DFT results

SnSiO4 (Pmn2_1, No. 31) was studied in rigid-ion Morse (force field), where its unit cell volume equals 121.5 Å³ and its number of formula units Z equals 2.
Within PET-OMat-S (machine-learned potential), Ir2Pd3 (Immm) is found to have a unit cell volume of 148.8 Å³ and a number of formula units Z of 2.
Within SCAN, alpha-quartz-type GaAsO4 (P3121) is found to have a unit cell volume of 245.0 Å³ and a number of formula units Z of 3.
Within DFT (r2SCAN), CoNiAl (P-3m1, No. 164) is found to have a conventional cell volume of 69.30 Å³ and a number of atoms in the cell of 6.
Within DFT (PBEsol), L12 zirconium trialuminide (Pm-3m, No. 221) is found to have a cell volume V of 67.53 Å³, a number of atoms in the cell of 4 and a volume per atom of 16.88 Å³.
Within DFT (r2SCAN), Ta5Cu3 (P4/mmm) is found to have a unit-cell volume of 125.7 Å³, a number of formula units Z of 1 and a volume per atom of 15.71 Å³.
Pb5SnS5Te (P3m1, No. 156) was studied in rev-vdW-DF2, where its conventional cell volume equals 337.9 Å³ and its number of formula units Z equals 1.
Within DFT (r2SCAN), CdSbAs (P3m1, No. 156) is found to have a unit cell volume of 74.91 Å³, a number of atoms in the cell of 3 and a volume per atom of 24.97 Å³.
BaYPb (I4/mmm, No. 139) was studied in GAM, where its unit-cell volume equals 493.0 Å³ and its number of atoms in the cell equals 12.
SnSiAs2 (I-42d, No. 122) was studied in DFT (PBEsol), where its unit cell volume equals 371.2 Å³, its number of formula units Z equals 4 and its volume per atom equals 23.20 Å³.
HfZrCu2Sn4 (P4mm, No. 99) was studied in DFT (PBEsol), where its unit cell volume equals 154.9 Å³ and its number of atoms in the cell equals 8.
Within DFT (r2SCAN), ZnPdScF7 (Pmmm) is found to have a unit cell volume of 141.9 Å³ and a number of atoms in the cell of 10.
Within vdW-DF3-opt2, CuPO4 (C2/c, No. 15) is found to have a cell volume V of 296.6 Å³, a number of atoms in the cell of 24 and a volume per atom of 12.36 Å³.
Within AM05, AuZn5 (F-43m) is found to have a volume of the unit cell of 346.9 Å³ and a number of atoms in the cell of 24.
Within PET-OMat-S (machine-learned potential), PdCo2 (P63/mmc) is found to have a unit cell volume of 77.03 Å³ and a number of atoms in the cell of 6.
Within DFT (LDA), Nb2W5 (R-3m, No. 166) is found to have a unit cell volume (hexagonal axes) of 334.0 Å³ and a number of formula units Z of 3.
Within MACE-MPA-0+D3(BJ) (machine-learned potential), MgZn5SSe5 (Pm, No. 6) is found to have a volume of the unit cell of 273.1 Å³ and a number of formula units Z of 1.
Within r2SCAN+rVV10, Ti3CoPt2Ge3 (R32) is found to have a conventional cell volume (hexagonal axes, 27 atoms) of 392.7 Å³.
Within DFT (PBEsol), ScTaInC (P63mc) is found to have a unit-cell volume of 130.1 Å³, a number of formula units Z of 2 and a volume per atom of 16.26 Å³.
LiSr2IO6 (C2/m, No. 12) was studied in DFT (r2SCAN), where its volume of the conventional unit cell (20 atoms) equals 248.4 Å³ and its volume per atom equals 12.42 Å³.
Within DFT (r2SCAN), cubic perovskite KMgBr3 is found to have a conventional cell volume of 149.4 Å³ and a number of atoms in the cell of 5.
Within DFT (PBEsol), AuInS4 (C2/m) is found to have a unit cell volume of 240.2 Å³, a number of formula units Z of 2 and a volume per atom of 20.02 Å³.
alpha-quartz beryllium fluoride (P3_121, No. 152) was studied in DFT (PBE) (remark: doubtful), where its unit-cell volume (Z = 3) equals 106.9 Å³ and its volume per atom equals 11.87 Å³.
Within DFT (r2SCAN), Cd2InPN4 (Pmn2_1, No. 31) is found to have a unit cell volume of 214.4 Å³ and a number of formula units Z of 2.
Within DFT (r2SCAN), Fr2BaSrF6 (Fm-3m) is found to have a unit cell volume (40 atoms) of 956.5 Å³.
Within r2SCAN+rVV10, TiV2O4 (Cmmm) is found to have a volume of the unit cell of 147.1 Å³ and a number of formula units Z of 2.
LaSiGeTaO8 (I-4m2, No. 119) was studied in DFT (r2SCAN), where its unit cell volume (24 atoms) equals 292.5 Å³ and its volume per atom equals 12.19 Å³.
Within revTPSS, MoCr4Al (F-43m) is found to have a volume of the unit cell of 299.3 Å³ and a number of atoms in the cell of 24.
Within DFT (PBEsol), SrCaF4 (P4/nmm, No. 129) is found to have a volume of the unit cell of 174.4 Å³ and a number of formula units Z of 2.
Within vdW-DF3-opt2, BaTa4C6 (P4/mmm, No. 123) is found to have a unit cell volume of 165.1 Å³ and a number of formula units Z of 1.
Ba2OSe (P4/nmm) was studied in r2SCAN+rVV10, where its unit cell volume equals 232.6 Å³ and its number of atoms in the cell equals 8.
LaIr2InN (Cmcm, No. 63) was studied in DFT (r2SCAN), where its volume of the unit cell (Z = 4) equals 371.2 Å³.